Calculated properties

## NpFe2Si2 [I4/mmm, No. 139]
GGA-PBEsol results
remark: other calculations of this phase find no net moment
total magnetic moment: 2.70 μB/formula unit

## ZnSn2Sb2 [C2/m]
r2SCAN+rVV10 results
magnetic moment: 0.00 μB/formula unit

## C4H7O4N7 [P-1, No. 2]
r2SCAN+rVV10 results
total magnetic moment per formula unit: 0.00 μB

## Fe2PdB2 [P4/mbm, No. 127]
HSE results
remark: another spin order may be lower
total magnetic moment: 5.63 μB per formula unit

## Ta2MoN5 [Cmcm, No. 63]
r²SCAN results
remark: the magnetic order is undecided
net moment: 0.00 μB per formula unit

## CdNiO2 [R-3m, No. 166]
GGA-PBEsol results
remark: other calculations of this phase find no net moment
total magnetic moment per formula unit: 2.00 μB

## rutile MoO2 [P42/mnm]
LDA+U results
total spin moment: 2.00 μB/formula unit

## AlBO3 [C2/m]
r²SCAN results
magnetic moment: 0.00 μB per formula unit